1. ordered Al0.25In0.75P [P-43m], under uniaxial strain of -1% in the [111] direction: r2SCAN lowest optical phonon at the zone centre (negative if imaginary) 69.50 cm⁻¹, mean electronic relative permittivity 8.900, long-wavelength refractive index (mean over directions) 2.983
2. TaTe2H [R3m]: MACE-MPA-0+D3(BJ) (machine-learned potential) lowest optical phonon at the zone centre (negative if imaginary) 102.2 cm⁻¹